{"compound": "Pt2CoNiCu2Al4", "space_group": "Cm, no. 8", "method": "OFR2", "remark": "doubtful: it includes the strain energy of another functional's geometry", "energy of mixing from PtNiCuAl2 and PtCoCuAl2 in the P3m1 structure [meV/atom]": 0.456}